Simulation summary

Q: What does PBEsol+DMFT give for RuFe<sub>3</sub>Ga<sub>4</sub> in P4/mmm, no. 123?
A: The electronic heat capacity coefficient γ is 50.800 mJ/(mol K²).

Task: estimate the PBEsol+DMFT result for beta-titanium tribromide (TiBr3) (at a pressure of 2 GPa).
Answer: electronic heat capacity coefficient γ 12.240 mJ/(mol K²)

Q: What does PBEsol+DMFT give for Co2SiGe3 in Pn-3m?
A: The electronic heat capacity coefficient γ is 4.290 mJ/(mol K²).

Q: What does PBEsol+DMFT give for TiTaAl in P6<sub>3</sub>/mmc, no. 194?
A: The electronic heat capacity coefficient γ is 3.201 mJ/(mol K²).

Q: What does PBEsol+DMFT give for PrNiSi in P4/nmm, no. 129?
A: The electronic heat capacity coefficient γ is 7.122 mJ/(mol K²).

Q: What does PBEsol+DMFT give for the (110) surface of Hf2Ru in P4/mmm (4.5 Å film)?
A: The electronic heat capacity coefficient γ is 9.072 mJ/(mol K²).

Q: What does PBEsol+DMFT give for TiPtAu in P4/nmm, no. 129?
A: The electronic heat capacity coefficient γ is 3.450 mJ/(mol K²).

Task: estimate the PBEsol+DMFT result for HfVMo<sub>2</sub>N<sub>2</sub> in Amm2, no. 38 (fixed TiVMo<sub>2</sub>N<sub>2</sub> cell).
Answer: electronic heat capacity coefficient γ 9.528 mJ/(mol K²)

Q: What does PBEsol+DMFT give for B19 TiAu in Pmma (at 7.5 GPa)?
A: The electronic heat capacity coefficient γ is 11.564 mJ/(mol K²).

Task: estimate the PBEsol+DMFT result for Ta<sub>2</sub>Pd in Fmmm, no. 69.
Answer: electronic heat capacity coefficient γ 5.079 mJ/(mol K²)

Q: What does PBEsol+DMFT give for HgMoIr<sub>2</sub> in P4/mmm, no. 123?
A: The electronic heat capacity coefficient γ is 5.580 mJ/(mol K²).

Q: What does PBEsol+DMFT give for ScRuIn<sub>5</sub> in P4/mmm, no. 123?
A: The electronic heat capacity coefficient γ is 7.385 mJ/(mol K²).